* MgCa3O [Pm-3m]: r²SCAN real part of the dielectric function at 633 nm 3.2, optical dielectric constant (imaginary part, 633 nm) 10
* Bi2ZnBa [P4/nmm]: r2SCAN+rVV10 real part of the dielectric function at 633 nm 11, optical dielectric constant (imaginary part, 633 nm) 8.6
* RhLa4PS2 [P2/m]: r2SCAN+rVV10 real part of the dielectric function at 633 nm 8.4, optical dielectric constant (imaginary part, 633 nm) 8.1
* ZnAu2CuMg2Sc2 [P-4m2]: r²SCAN real part of the dielectric function at 633 nm -6.2, optical dielectric constant (imaginary part, 633 nm) 7.1
* Zn3Zr2 [P4/mbm]: r²SCAN real part of the dielectric function at 633 nm -2.0, optical dielectric constant (imaginary part, 633 nm) 26
* SnPt6Ba2B [R-3m]: r²SCAN real part of the dielectric function at 633 nm -0.37, optical dielectric constant (imaginary part, 633 nm) 18
* AuCu2 [Pnma]: r²SCAN real part of the dielectric function at 633 nm -10, optical dielectric constant (imaginary part, 633 nm) 9.6
* Pt2Ni3 [I4/mmm]: r²SCAN real part of the dielectric function at 633 nm -17, optical dielectric constant (imaginary part, 633 nm) 20
* Sc2Fe3Cu [P63/mmc]: r²SCAN real part of the dielectric function at 633 nm -2.7, optical dielectric constant (imaginary part, 633 nm) 19
* ReHfSi [P-62m]: r²SCAN real part of the dielectric function at 633 nm 25, optical dielectric constant (imaginary part, 633 nm) 16
* Mg23Nd6C [Fm-3m]: r²SCAN real part of the dielectric function at 633 nm -10, optical dielectric constant (imaginary part, 633 nm) 24
* ZnLa [Pnma]: r²SCAN real part of the dielectric function at 633 nm -10, optical dielectric constant (imaginary part, 633 nm) 21